Simulation summary

With r2SCAN+rVV10, we obtain for TaWS2Se2 (space group P3m1) a volume per atom of 20.1 Å³ per atom. Calculations on D019 WCo3 (space group P63/mmc) (-0.8% biaxial strain in the (10-10) plane) with GGA-PBEsol yield a total magnetic moment per atom of 0.18 μ_B/atom. Calculations on B2NP (space group R3m) with GFN1-xTB (tight binding) yield a volume per atom of 8.9 Å³ per atom. With PBEsol+D3(BJ), we obtain for the S_Se defect (6-fold site) in Bi3Se4 (space group R-3m) (1 in 16) a DOS near E_F (about ±0.4 eV) of 0.357 states/eV per atom. Calculations on Y3IrSn (space group Cmcm) with r²SCAN yield a volume per atom of 27.1 Å³ per atom. Calculations on RhPdPtSb (space group P4/nmm) with r²SCAN yield a bulk resistivity times mean free path along the axis where the product is largest of 19.6 ×10⁻¹⁶ Ω m². Calculations on Sc2FeAl (space group P4/mmm) with r²SCAN (remark: elastically unstable) yield a mass per unit volume of 3.96 g/cm3. Calculations on electron carriers in La2Ru3Ge5 (space group Ibam) with r2SCAN with spin–orbit coupling (remark: The undoped crystal's own electrons and holes change the coefficient by 10 μV/K or more up to 10²¹ per cm³ at 300 K, up to 10²¹ at 600 K and up to 10²¹ at 900 K, and the second set's often at heavier doping and lower temperature too. Those values, of which some even have their sign reversed, hang on the overlap, and on giving electrons and holes the same relaxation time. HSE06 gives these bands no gap) yield a Seebeck coefficient at 900 K and a carrier concentration of 1e+18 cm⁻³ of 1 μV K⁻¹, a Seebeck coefficient at 900 K and a carrier concentration of 1e+19 cm⁻³ of 1 μV K⁻¹, a Seebeck coefficient at 900 K and a carrier concentration of 1e+20 cm⁻³ of 0 μV K⁻¹ and a Seebeck coefficient at 900 K and a carrier concentration of 1e+21 cm⁻³ of -12 μV K⁻¹. Calculations on AmSn3I8 (space group P3m1) with HSE yield a calculated direct gap E_g^dir of 1.36 eV. With r²SCAN, we obtain for γ-Ba4Ta2O9 (space group P6_3/m) a first-neighbor distance r(Ta–O) of 1.89 angstrom and a first-neighbor distance r(Ba–O) of 2.63 angstrom. Calculations on AgMgPO4 (space group P-1) with r²SCAN yield an E_f of -2.24 eV atom⁻¹. With r²SCAN, we obtain for Mg4Ag5In (space group P4/mmm) a total magnetic moment per atom of 0.00 μ_B/atom.